{"formula": "CaLu2Te2Br4", "sg": "#12", "xc": "r2SCAN+rVV10", "electron DOS mass [m0]": 1.59, "m*e along the lightest axis [m0]": 0.55, "effective electron mass mn* in the direction of largest mass [m0]": 1.31, "vertical energy gap from the conduction band edge to the next band up [eV]": 0.60, "hole density-of-states effective mass [m0]": 1.79, "smallest principal effective mass of holes [m0]": 0.24}
{"formula": "InGa2Se2S", "sg": "Cm", "xc": "r2SCAN+rVV10", "electron DOS mass [m0]": 0.16, "m*e along the lightest axis [m0]": 0.15, "effective electron mass mn* in the direction of largest mass [m0]": 0.17, "vertical energy gap from the conduction band edge to the next band up [eV]": 0.76, "hole density-of-states effective mass [m0]": 0.87, "smallest principal effective mass of holes [m0]": 0.16}
{"formula": "Ag3In3Te4I4", "sg": "#81", "xc": "r2SCAN+rVV10", "electron DOS mass [m0]": 0.18, "m*e along the lightest axis [m0]": 0.18, "effective electron mass mn* in the direction of largest mass [m0]": 0.22, "vertical energy gap from the conduction band edge to the next band up [eV]": 0.80, "hole density-of-states effective mass [m0]": 1.90, "smallest principal effective mass of holes [m0]": 0.61}
{"formula": "Ga2S3", "sg": "R-3m", "xc": "r2SCAN+D4", "electron DOS mass [m0]": 0.62, "closest approach in energy of the next band to the lowest conduction band in the vicinity of the CBM [eV]": 2.85, "m*e along the lightest axis [m0]": 0.24, "effective electron mass mn* in the direction of largest mass [m0]": 0.34, "vertical energy gap from the conduction band edge to the next band up [eV]": 2.97, "hole density-of-states effective mass [m0]": 4.96}